Formula & Symmetry & Theory & Plasma frequency [eV] & Rms Fermi velocity [×10⁵ m/s] & Resistivity times mean free path [×10⁻¹⁶ Ω m²] & Lowest plasma frequency [eV] & Highest plasma frequency [eV] & Resistivity times mean free path along best axis [×10⁻¹⁶ Ω m²] \\
\hline
Zr$_2$AuIn & Pmmm, orthorhombic & r2SCAN & 3.58 & 4.44 & 18.7 & 3.28 & 4.09 & 13.7 \\
YPtAsO & P4/nmm, tetragonal & r2SCAN & 4.08 & 5.41 & 16.3 & 0.76 & 4.97 & 11.0 \\
Na$_3$NpGe$_2$Te$_6$ & C2/m, monoclinic & r2SCAN+rVV10 & 1.93 & 3.35 & 49.4 & 0.88 & 2.29 & 35.4 \\
Nb$_2$NiTe$_6$ & C2/m, monoclinic & r2SCAN+rVV10 & 1.95 & 3.89 & 53.2 & 0.74 & 2.96 & 24.9 \\
CoNi5As & P4/mmm & r2SCAN & 2.76 & 2.48 & 17.8 & 2.12 & 3.03 & 14.5 \\
Zn$_8$Si & I4/mmm, tetragonal & r2SCAN & 10.03 & 14.4 & 7.29 & 9.80 & 10.47 & 6.58 \\
SrYNi$_2$Si$_4$ & Amm2, orthorhombic & r2SCAN & 4.73 & 6.51 & 14.5 & 3.37 & 5.64 & 10.1 \\
La$_2$Ru$_4$Ge$_3$P & P4mm, tetragonal & r2SCAN & 3.68 & 4.93 & 19.0 & 3.11 & 4.61 & 13.6 \\
NiAsP & Pmn2$_1$, orthorhombic & r2SCAN & 3.45 & 4.63 & 21.3 & 3.13 & 3.97 & 18.2 \\
Fe$_2$Ir$_6$Zn & P4$_2$/mnm, tetragonal & r2SCAN & 3.00 & 2.37 & 14.3 & 2.75 & 3.45 & 10.9 \\
La$_3$ZrAs$_4$ & Cmmm, orthorhombic & r2SCAN+rVV10 & 3.44 & 6.75 & 28.3 & 3.36 & 3.52 & 27.4 \\
La3Ag2Zn3 & Cmcm & r2SCAN & 2.52 & 2.43 & 21.1 & 2.35 & 2.78 & 18.7 \\
InTe-I & - & r2SCAN+rVV10 & 0.43 & 3.16 & 892 & 0.39 & 0.45 & 803 \\
LaPdAuIn & R3m, rhombohedral & r2SCAN & 5.01 & 6.08 & 13.1 & 3.72 & 5.55 & 11.4 \\
Fe$_2$Ni$_6$Ge & C2/m, monoclinic & r2SCAN & 4.70 & 3.75 & 12.4 & 3.97 & 5.09 & 9.29 \\
Rh$_5$IrGa$_6$ & Immm, orthorhombic & r2SCAN & 4.83 & 5.86 & 15.3 & 4.82 & 4.85 & 14.6 \\
V8Al7 & P42/mnm & r2SCAN & 1.48 & 1.29 & 34.1 & 1.21 & 1.90 & 24.1 \\
La$_3$NbSb$_5$ & P6$_3$/mcm, hexagonal & r2SCAN+rVV10 & 2.75 & 4.25 & 33.9 & 2.00 & 3.84 & 20.0 \\
Sc2Ti2CBi2 & I4/mmm & r2SCAN & 1.87 & 2.24 & 33.8 & 1.53 & 2.02 & 29.5 \\
Hf$_2$RuIn & P4/mmm, tetragonal & r2SCAN & 3.88 & 4.21 & 14.4 & 3.60 & 4.38 & 12.1 \\
Pd4SnGe & Pnma & r2SCAN & 4.29 & 7.49 & 21.0 & 3.97 & 4.82 & 16.5 \\
Sr3Sn4Bi & I4/mcm & r2SCAN & 2.08 & 3.20 & 40.1 & 1.94 & 2.14 & 39.6 \\
LaHfZrIr$_2$ & I$\bar{4}$m2, tetragonal & r2SCAN & 3.53 & 3.85 & 16.0 & 3.02 & 3.76 & 14.4 \\
TiTaCr & Imma, orthorhombic & r2SCAN & 3.45 & 2.46 & 11.6 & 2.76 & 3.90 & 9.23 \\